CaSi2 in contact with 4H-SiC(000-1)
functional: r2SCAN with HSE06 band edges
remark: this method failed its lab check
Schottky barrier to the conduction band: 2.90 eV
Schottky barrier to the valence band: 0.24 eV

TiAl in contact with BeTe(001)
functional: r2SCAN with HSE06 band edges
remark: this method failed a lab check: a barrier's change between two contacts on one III–V crystal; this method failed a lab check: a barrier's change between two nitrides or other such compounds on Si or Ge
Schottky barrier to the conduction band: 1.55 eV
Schottky barrier to the valence band: 0.86 eV

P-3m1 Sc2C(0001) on R-3m CdCN2(01-12)
functional: r2SCAN+rVV10 with HSE06 band edges
remark: this method failed a lab check: a barrier's change between two metals on one substrate
Schottky barrier to the conduction band: 1.72 eV
Schottky barrier to the valence band: 1.88 eV

CaSi in contact with GaN(0001)
functional: r2SCAN with HSE06 band edges
remark: this method failed its lab check
Schottky barrier to the conduction band: 0.99 eV
Schottky barrier to the valence band: 2.16 eV

hexagonal BaAg5(11-21)/orthorhombic AlInN2(010) [wurtzite (10-10)]
functional: r2SCAN+rVV10 with HSE06 band edges
remark: this method failed a lab check: a barrier's change between two metals on one substrate
Schottky barrier to the conduction band: 1.08 eV
Schottky barrier to the valence band: 1.44 eV

Fm-3m Ir2P(100) on P63mc MgTe(11-20)
functional: r2SCAN+rVV10 with HSE06 band edges
remark: this method failed a lab check: a barrier's change between two metals on one substrate
Schottky barrier to the conduction band: 1.22 eV
Schottky barrier to the valence band: 1.90 eV

hexagonal Zn(0001)/orthorhombic Ag3AsS4(010)
functional: r2SCAN+rVV10 with HSE06 band edges
remark: this method failed a lab check: a barrier's change between two metals on one substrate
Schottky barrier to the conduction band: 0.457 eV
Schottky barrier to the valence band: 1.13 eV

ScPd2Ga in contact with 6H-SiC(000-1)
functional: r2SCAN with HSE06 band edges
remark: this method failed its lab check
Schottky barrier to the conduction band: 1.50 eV
Schottky barrier to the valence band: 1.41 eV

rhombohedral Ti5Al2C3(0001)/cubic MgO(100)
functional: r2SCAN+rVV10 with HSE06 band edges
remark: this method failed a lab check: a barrier's change between two metals on one substrate
Schottky barrier to the conduction band: 2.21 eV
Schottky barrier to the valence band: 4.48 eV

orthorhombic TiSi(001)/hexagonal Si3N4(0001)
functional: r2SCAN+rVV10 with HSE06 band edges
remark: this method failed a lab check: a barrier's change between two metals on one substrate
Schottky barrier to the conduction band: 3.37 eV
Schottky barrier to the valence band: 2.42 eV

cubic YNi2(111)/tetragonal GeO2(101)
functional: r2SCAN+rVV10 with HSE06 band edges
remark: this method failed a lab check: a barrier's change between two metals on one substrate
Schottky barrier to the conduction band: -0.123 eV
Schottky barrier to the valence band: 3.87 eV

La in contact with CdZnTe2(110)
functional: r2SCAN with HSE06 band edges
remark: this method failed a lab check: a barrier's change between two contacts on one III–V crystal; this method failed a lab check: a barrier's change between two nitrides or other such compounds on Si or Ge
Schottky barrier to the conduction band: 0.03 eV
Schottky barrier to the valence band: 1.44 eV

tetragonal IrO2(110)/cubic Ge(100)
functional: r2SCAN+rVV10 with HSE06 band edges
remark: this method failed a lab check: a barrier's change between two metals on one substrate
Schottky barrier to the conduction band: 0.64 eV
Schottky barrier to the valence band: 0.03 eV

Cu(111) on top of HfO2(−111) (baddeleyite type)
functional: r2SCAN+rVV10 with HSE06 band edges
Schottky barrier to the conduction band: 2.09 eV

In in contact with AlAs(001)
functional: r2SCAN with HSE06 band edges
remark: this method failed a lab check: a barrier's change between two contacts on one III–V crystal; this method failed a lab check: a barrier's change between two nitrides or other such compounds on Si or Ge
Schottky barrier to the conduction band: 1.12 eV
Schottky barrier to the valence band: 0.87 eV

P63/mmc Ho(0001) on Fdd2 Sr3As4(010)
functional: r2SCAN+rVV10 with HSE06 band edges
remark: this method failed a lab check: a barrier's change between two metals on one substrate; 4f levels left out
Schottky barrier to the conduction band: 0.530 eV
Schottky barrier to the valence band: 0.600 eV